Simulation summary

Cu2Sn (space group P63/mmc) by r2SCAN+rVV10 -> unit cell volume (Z = 2) 92.46 Å³, volume per atom 15.41 Å³